Compound, Space group, Functional, Result
CsCl-type TaMo, -, PET-OMAD-S (machine-learned potential), cell volume V (2 atoms) 32.61 Å³
trigonal V6Pb2O, P-3m1, DFT (PBEsol), unit cell volume (9 atoms) 128.4 Å³
monoclinic AgAlGe2O6, C2/c, DFT (r2SCAN), conventional cell volume (40 atoms) 455.6 Å³
pilsenite (Bi4Te3), R-3m, PET-OMAD-S (machine-learned potential), "cell volume (hexagonal axes, 21 atoms) 705.1 Å³"
cubic Th4AsP3, Im-3m, DFT (PBEsol), unit cell volume 352.7 Å³; number of atoms in the cell 16
AgRh(SO4)2, C2/m, DFT (r2SCAN), unit-cell volume (Z = 2) 298.3 Å³
ScZrCN, P4/nmm, DFT (r2SCAN), cell volume 98.40 Å³; number of atoms in the cell 8; volume per atom 12.30 Å³
rhombohedral LiNbSe3, R-3, hybrid DFT (HSE06), unit cell volume (hexagonal axes) 676.8 Å³; number of atoms in the cell 30; volume per atom 22.56 Å³
CoAuBi3, P21/m, hybrid DFT (HSE06), unit cell volume (10 atoms) 244.6 Å³; volume per atom 24.46 Å³
rhombohedral NaAg2InCl6, R3, hybrid DFT (HSE06), "cell volume V (hexagonal axes, Z = 3) 748.2 Å³; volume per atom 24.94 Å³"
Li2HfI6, P-31m, DFT (LDA), volume of the conventional unit cell 278.9 Å³; number of formula units Z 1
trigonal AgZnIn, P3m1, DFT (LDA), volume of the conventional unit cell 52.99 Å³; number of atoms in the cell 3; volume per atom 17.66 Å³
orthorhombic MDH, Fdd2, r2SCAN+rVV10, volume of the conventional unit cell (Z = 8) 291.2 Å³
zinc-blende GaSb, F-43m, "MACE-MPA-0 (a learned potential that was trained on PBE), at its own relaxed structure and not DFT's", cell volume V 238.6 Å³; number of atoms in the cell 8; volume per atom 29.83 Å³
monoclinic Y2Co2In, C2/c, r2SCAN+rVV10, cell volume V (20 atoms) 399.2 Å³; volume per atom 19.96 Å³
rhombohedral ScAlN2, R3m, TPSS, unit cell volume (hexagonal axes) 151.2 Å³; number of formula units Z 3
triclinic AsOF, P-1, rVV10, unit cell volume 92.74 Å³; number of formula units Z 2
cubic strontium difluoride, -, PET-MAD-S 1.6 (machine-learned potential), unit cell volume 194.6 Å³; number of atoms in the cell 12
rhombohedral In4GaSb5, R3m, DFT (r2SCAN), conventional cell volume (hexagonal axes) 1019 Å³; number of formula units Z 3; volume per atom 33.97 Å³
hexagonal Cs6K3AlSb4, P6_3/mmc, r2SCAN+rVV10, unit cell volume 1190 Å³; number of formula units Z 2; volume per atom 42.50 Å³
orthorhombic HfZrSi2O8, C222, MACE-MPA-0 (machine-learned potential), unit-cell volume 279.4 Å³; number of atoms in the cell 24
rhombohedral Nb3V2O6, R3, r2SCAN+U, "cell volume V (hexagonal axes, Z = 6) 774.8 Å³"
monoclinic Cu2ZnSnSe2S2, C2, DFT (r2SCAN), unit cell volume (Z = 2) 342.2 Å³
tetragonal Si2GeSn, P-4m2, DFT (PBE), cell volume 99.34 Å³; number of formula units Z 1
β-trilithium antimonide, -, r2SCAN+rVV10, unit cell volume 277.6 Å³; number of atoms in the cell 16
ScRhNiHg, F-43m, HSEsol, unit-cell volume (Z = 4) 245.4 Å³
orthorhombic thallium(I) metavanadate, Pbcm, hybrid DFT (HSE06), unit cell volume 351.8 Å³; number of atoms in the cell 20; volume per atom 17.59 Å³
NaEuGaF6, P3, r2SCAN+rVV10, conventional cell volume (Z = 1) 108.6 Å³
monoclinic Tl3Ac2BiS6, C2/m, r2SCAN+rVV10, unit cell volume 706.1 Å³; number of atoms in the cell 24
trigonal MgLaPt2Al2, P-3m1, DFT (LDA), conventional cell volume (Z = 1) 113.4 Å³
orthorhombic Y5Ge4Te, Pmmn, DFT (PBEsol), unit cell volume 463.6 Å³; number of formula units Z 2
rhombohedral trinickel tellurate, R3, r2SCAN+U, volume of the unit cell (hexagonal axes) 312.9 Å³; number of atoms in the cell 30